DFT results

Rb2NaScBr6 (Fm-3m); r²SCAN+rVV10; valence-band separation Ev1 − Ev2 0.00 eV